copper gold aluminum telluride CuAuAl2Te4 (Pmn21, orthorhombic) by r²SCAN+rVV10 shifted to the HSE06 gap => n_a(589 nm) 3.22, real part of the refractive index for E ∥ b at 589 nm 3.37, n (E ∥ c, λ = 589 nm) 3.42
Rb2KWO3F3 (Fmm2, orthorhombic) by r²SCAN shifted to the HSE06 gap => n_a(589 nm) 1.79, real part of the refractive index for E ∥ b at 589 nm 1.55, n (E ∥ c, λ = 589 nm) 1.66
CeGdCu2O2S2 (P4mm, tetragonal) by r²SCAN shifted to the HSE06 gap => real part of the refractive index at 589 nm with the electric field perpendicular to c 2.48, n (E ∥ c, λ = 589 nm) 2.37
copper magnesium cobalt oxide CuMg2Co3O8 (R3m, rhombohedral) by r²SCAN+U shifted to the HSE06 gap => real part of the refractive index at 589 nm with the electric field perpendicular to c 1.48, n (E ∥ c, λ = 589 nm) 1.99
NaGdGe2O6 (C2/c) by r²SCAN shifted to the HSE06 gap => n at 589 nm along the indicatrix axis 7° from the crystallographic c axis 1.74, real part of the refractive index for E ∥ b at 589 nm 1.76, refractive index n for 589 nm light polarised nearly normal to the b–c plane 1.77
Ba2CaWN4 (Pbca) by r²SCAN shifted to the HSE06 gap => n_a(589 nm) 2.38, real part of the refractive index for E ∥ b at 589 nm 2.40, n (E ∥ c, λ = 589 nm) 2.37
C17H14ClNO2 (P-1) by r²SCAN+rVV10 shifted to the HSE06 gap => index of refraction at 589 nm for light polarized almost perpendicular to the ac-plane 1.59, RI at 589 nm (vibration direction 4° from a) 1.86, n at 589 nm along the indicatrix axis 7° from the crystallographic c axis 2.27
cesium praseodymium neptunium selenide Cs2Pr2NpSe6 (C2/m, monoclinic) by r²SCAN+rVV10 shifted to the HSE06 gap => refractive index along c* at a wavelength of 589 nm 2.21, RI at 589 nm (vibration direction 4° from a) 2.44, index of refraction at 589 nm for light polarized almost perpendicular to the ac-plane 2.44
rubidium silver cobalt chloride RbAgCoCl6 (C2, monoclinic) by r²SCAN+U+rVV10 shifted to the HSE06 gap => n at 589 nm along the indicatrix axis 23° from the crystallographic c axis 2.24, RI at 589 nm (vibration direction 23° from a) 2.97, real part of the refractive index for E ∥ b at 589 nm 3.35
TiSb3(PO4)6 (R3) by r²SCAN+U shifted to the HSE06 gap => real part of the refractive index at 589 nm with the electric field perpendicular to c 1.73, n (E ∥ c, λ = 589 nm) 1.79
CsTlGeF6 (P312, trigonal) by r²SCAN shifted to the HSE06 gap => real part of the refractive index at 589 nm with the electric field perpendicular to c 1.51, n (E ∥ c, λ = 589 nm) 1.50
Cd(H2PO3)2·H2O (P-1) by r²SCAN+rVV10 shifted to the HSE06 gap => index of refraction at 589 nm for light polarized almost perpendicular to the ac-plane 1.59, n at 589 nm along the indicatrix axis 42° from the crystallographic c axis 1.61, RI at 589 nm (vibration direction 23° from a) 1.65
CsRbBi (R3m) by r²SCAN+rVV10 shifted to the HSE06 gap => real part of the refractive index at 589 nm with the electric field perpendicular to c 2.72, n (E ∥ c, λ = 589 nm) 2.80
LiMgSeI (R3m, rhombohedral) by r²SCAN+rVV10 shifted to the HSE06 gap => real part of the refractive index at 589 nm with the electric field perpendicular to c 2.04, n (E ∥ c, λ = 589 nm) 2.02
strontium chromium oxide Sr2CrO4 (P21/c, monoclinic) by r²SCAN+U shifted to the HSE06 gap => n at 589 nm along the indicatrix axis 3° from the crystallographic c axis 1.88, refractive index n for 589 nm light polarised nearly normal to the b–c plane 1.95, real part of the refractive index for E ∥ b at 589 nm 1.96
strontium cobalt rhodium oxide SrCoRhO6 (P1, triclinic) by r²SCAN+U shifted to the HSE06 gap => RI at 589 nm (vibration direction 17° from a) 3.02, n at 589 nm along the indicatrix axis 19° from the crystallographic c axis 3.17, refractive index at 589 nm for light polarized at 37° to b 4.01
cesium strontium dysprosium chloride CsSrDyCl6 (P312, trigonal) by r²SCAN+rVV10 shifted to the HSE06 gap => real part of the refractive index at 589 nm with the electric field perpendicular to c 1.62, n (E ∥ c, λ = 589 nm) 1.61
strontium gold rhodium oxide Sr2AuRhO6 (C2/m, monoclinic) by r²SCAN shifted to the HSE06 gap => n at 589 nm along the indicatrix axis 31° from the crystallographic c axis 2.35, real part of the refractive index for E ∥ b at 589 nm 2.56, RI at 589 nm (vibration direction 53° from a) 3.35
RaMgPH (P3m1, trigonal) by r²SCAN shifted to the HSE06 gap => real part of the refractive index at 589 nm with the electric field perpendicular to c 2.84, n (E ∥ c, λ = 589 nm) 2.76
K2Pu3O8(TeO3)2 (P-1, triclinic) by r²SCAN shifted to the HSE06 gap => n at 589 nm along the indicatrix axis 14° from the crystallographic c axis 1.99, refractive index at 589 nm for light polarized at 32° to b 2.08, RI at 589 nm (vibration direction 6° from a) 2.24
cesium chromium neptunium sulfide CsCrNpS4 (P-1, triclinic) by r²SCAN+rVV10 shifted to the HSE06 gap => RI at 589 nm (vibration direction 17° from a) 1.62, refractive index at 589 nm for light polarized at 17° to b 2.39, n at 589 nm along the indicatrix axis 6° from the crystallographic c axis 2.44
C5H6OS (P212121, orthorhombic) by r²SCAN+rVV10 shifted to the HSE06 gap => n_a(589 nm) 1.80, real part of the refractive index for E ∥ b at 589 nm 1.72, n (E ∥ c, λ = 589 nm) 1.89
C14H9IN2 (P-1, triclinic) by r²SCAN+rVV10 shifted to the HSE06 gap => RI at 589 nm (vibration direction 28° from a) 1.63, refractive index at 589 nm for light polarized at 22° to b 2.04, n at 589 nm along the indicatrix axis 26° from the crystallographic c axis 2.61
lithium titanium oxide LiTiO2 (P-1, triclinic) by r²SCAN+U shifted to the HSE06 gap => refractive index at 589 nm for light polarized at 20° to b 2.30, n at 589 nm along the indicatrix axis 38° from the crystallographic c axis 2.32, RI at 589 nm (vibration direction 21° from a) 2.58
Ca2TeAt2 (P-3m1) by r²SCAN shifted to the HSE06 gap + SOC => real part of the refractive index at 589 nm with the electric field perpendicular to c 2.40, n (E ∥ c, λ = 589 nm) 2.38
barium palladium oxide BaPdO3 (P63cm, hexagonal) by r²SCAN shifted to the HSE06 gap => real part of the refractive index at 589 nm with the electric field perpendicular to c 2.30, n (E ∥ c, λ = 589 nm) 2.65
lithium zirconium chloride Li3ZrCl7 (Cm, monoclinic) by r²SCAN+rVV10 shifted to the HSE06 gap => RI at 589 nm (vibration direction 20° from a) 1.69, real part of the refractive index for E ∥ b at 589 nm 1.71, n at 589 nm along the indicatrix axis 17° from the crystallographic c axis 1.72
tau-zirconium hydrogen phosphate by r²SCAN shifted to the HSE06 gap => real part of the refractive index at 589 nm with the electric field perpendicular to c 1.59, n (E ∥ c, λ = 589 nm) 1.62
NaCu(SO4)2 (C2/m, monoclinic) by r²SCAN shifted to the HSE06 gap => n at 589 nm along the indicatrix axis 29° from the crystallographic c axis 2.73, refractive index at 589 nm for light polarized at 31° to b 3.31, RI at 589 nm (vibration direction 41° from a) 3.58
In3I2Cl (I4/mmm) by r²SCAN+rVV10 shifted to the HSE06 gap => real part of the refractive index at 589 nm with the electric field perpendicular to c 3.05, n (E ∥ c, λ = 589 nm) 2.96
zinc beryllium sulfide Zn3BeS4 (R3m, rhombohedral) by r²SCAN shifted to the HSE06 gap => real part of the refractive index at 589 nm with the electric field perpendicular to c 2.34, n (E ∥ c, λ = 589 nm) 2.36
NbBr3Cl (C2/m, monoclinic) by r²SCAN+rVV10 shifted to the HSE06 gap => refractive index n for 589 nm light polarised nearly normal to the b–c plane 2.24, real part of the refractive index for E ∥ b at 589 nm 2.83, n at 589 nm along the indicatrix axis 5° from the crystallographic c axis 3.01